First-principles data

the scandium trialuminide (110)/zinc aluminum telluride (100) interface was studied in r²SCAN+rVV10, where its shortest interfacial contact distance equals 2.55 Å and its interface dipole equals -1.56 eV.
Within DFT-r2SCAN, the (100) face of tetragonal Nb₅MoSn₂ [No. 115] (a half layer of NbMoSn termination above Nb) is found to have an E_vac − EF of 4.15 eV.
BiPtTiO6 [C2] was studied in HSE06+D3, where its calculated minimum direct band gap equals 2.22 eV and its density ρ equals 8.94 g/cm3.
orthorhombic PdRh₂ [No. 71] was studied in DFT-PBEsol, where its wavenumber of the lowest-lying optical phonon at the Brillouin zone centre (negative if imaginary) equals 142.1 cm⁻¹, its λ equals 0.422 and its mean free path le of conduction electrons at 300 K equals 4.931 nm.